Calculated properties

vdW-DF2 gives zirconium tin carbide MAX phase [P6$_{3}$/mmc] a cell volume (Z = 2) of 154.6 Å³ and a volume per atom of 19.33 Å³. DFT (PBEsol) gives CoAu$_{5}$ [Cmmm] a cell volume of 192.8 Å³ and a number of atoms in the cell of 12. MACE-MPA-0 (machine-learned potential) gives V10Cr [C2/m] a cell volume (22 atoms) of 287.3 Å³. r2SCAN+rVV10 predicts that SnIn$_{4}$ [R-3m] has a cell volume (hexagonal axes) of 390.2 Å³, a number of formula units Z of 3 and a volume per atom of 26.01 Å³. DFT (PBEsol) predicts that TiZr$_{6}$HfN$_{8}$ [P2/m] has a cell volume of 183.4 Å³ and a number of formula units Z of 1. rev-vdW-DF2 gives sulfur (S) [P-1] a cell volume of 726.0 Å³ and a number of atoms in the cell of 28. PET-OMat-S (machine-learned potential) predicts that ZnScMg$_{2}$ [I4/mmm] has a cell volume (16 atoms) of 329.1 Å³. HSE06+D3 predicts that BF3 [Cmcm] has a cell volume (16 atoms) of 243.7 Å³. PET-MAD-S 1.6 (machine-learned potential) predicts that SnSSe [Imma] has a cell volume of 606.4 Å³ and a number of formula units Z of 8. MACE-MPA-0 (machine-learned potential) predicts that TiNa$_{2}$O$_{3}$ [C2/c] has a cell volume (Z = 8) of 548.1 Å³. MACE-MPA-0 (machine-learned potential) gives Ni$_{6}$PtCu$_{3}$Co$_{4}$ [P1] a cell volume of 162.3 Å³ and a number of atoms in the cell of 14. vdW-DF3-opt2 gives W$_{2}$LiN$_{4}$H$_{3}$ [R3m] a cell volume (hexagonal axes) of 262.5 Å³ and a number of atoms in the cell of 30.